Calculated properties

We ran r2SCAN on a statistically disordered mixed crystal of Hf0.5Ta0.5B2 (P6/mmm) and found that its alloy mixing energy E_mix is -6.2 meV/atom, its regular-solution coefficient of the mixing energy is -0.074 eV per shared site, its calculated density is 11.78 g/cm3 and its V/V_Vegard − 1 is -0.3 %.

We ran r²SCAN+U on a statistically disordered mixed crystal of Pr0.75Y0.25VO3 (Pnma) and found that its alloy mixing energy E_mix is 8.2 meV/atom, its regular-solution coefficient of the mixing energy is 0.219 eV per shared site, its net spin moment ms (4f moments not included) is 0.40 μB per atom, its calculated density is 6.33 g/cm3 and its V/V_Vegard − 1 is 0.2 %.

When a statistically disordered mixed crystal of TiSc3Co4Ge7 (I4/mmm) is calculated with r2SCAN, the alloy mixing energy E_mix is 2.8 meV/atom, the regular-solution coefficient of the mixing energy is 0.056 eV per shared site, the net magnetic spin moment μ_spin is 0.00 μB per atom, the calculated density is 6.96 g/cm3 and the V/V_Vegard − 1 is 0.0 %.

We ran r2SCAN on a statistically disordered mixed crystal of Nb2Al0.25In0.75C (P6_3/mmc) and found that its alloy mixing energy E_mix is 7.8 meV/atom, its regular-solution coefficient of the mixing energy is 0.167 eV per shared site, its calculated density is 7.78 g/cm3 and its V/V_Vegard − 1 is 0.2 %.

When a random alloy of ZnTe0.111S0.889 (F-43m) is calculated with r²SCAN+rVV10, the alloy mixing energy E_mix is 22.4 meV/atom, the regular-solution coefficient of the mixing energy is 0.454 eV per shared site, the calculated density is 4.44 g/cm3 and the V/V_Vegard − 1 is -0.1 %.

When a statistically disordered mixed crystal of Zn0.25Cd0.75Se (P6_3mc) is calculated with r²SCAN+rVV10, the alloy mixing energy E_mix is 8.2 meV/atom, the regular-solution coefficient of the mixing energy is 0.087 eV per shared site, the calculated density is 5.57 g/cm3 and the V/V_Vegard − 1 is -0.2 %.

When a random alloy of Bi2Fe1.5Al2.5O9 (Pbam) is calculated with r²SCAN+U, the alloy mixing energy E_mix is 12.0 meV/atom, the regular-solution coefficient of the mixing energy is 0.192 eV per shared site, the net magnetic spin moment μ_spin is 0.00 μB per atom, the calculated density is 6.26 g/cm3 and the V/V_Vegard − 1 is 0.4 %.

When a statistically disordered mixed crystal of Ti0.5Hf0.5N (Fm-3m) is calculated with r2SCAN, the alloy mixing energy E_mix is 20.7 meV/atom, the regular-solution coefficient of the mixing energy is 0.165 eV per shared site, the calculated density is 9.92 g/cm3 and the V/V_Vegard − 1 is 1.4 %.